When Pb3(AsO4)2 (space group P21/c) is calculated with r2SCAN, the Pb 6s orbital occupancy per atom is 1.9, the centre of gravity of the occupied Pb 6s states with respect to the top of the valence band is -5.07 eV, the Pb 6p orbital occupancy per atom is 0.9, the centre of gravity of the occupied Pb 6p states with respect to the top of the valence band is -3.08 eV, the As 4s orbital occupancy per atom is 0.5 and the centre of gravity of the occupied As 4s states with respect to the top of the valence band is -8.36 eV.